Calculated properties

rev-vdW-DF2 run on SnMoSe4 [P-6m2, no. 187] finished: conventional cell volume = 137.8 Å³, number of formula units Z = 1, volume per atom = 22.96 Å³
r²SCAN run on Sc2Co2Ni15 [R-3m] finished: conventional cell volume (hexagonal axes, 57 atoms) = 673.7 Å³
r²SCAN0 run on LaLuCl6 [P312] finished: conventional cell volume (Z = 1) = 280.3 Å³
GGA-PBE run on Sm3Rh [Pnma, no. 62] finished: conventional cell volume = 457.9 Å³, number of atoms in the cell = 16
GGA-PBEsol run on PbSb [P4/mmm] finished: conventional cell volume (Z = 1) = 61.01 Å³
vdW-DF3-opt2 run on PbSc2SnO6 [R3] finished: conventional cell volume (hexagonal axes, 30 atoms) = 393.5 Å³
PET-OMat-S+D3(BJ) (machine-learned potential) run on zircon TbVO4 finished: conventional cell volume = 327.8 Å³, number of atoms in the cell = 24
r²SCAN run on Hf3Zr3Ta2N2 [Fmmm, no. 69] finished: conventional cell volume = 713.0 Å³, number of atoms in the cell = 40, volume per atom = 17.82 Å³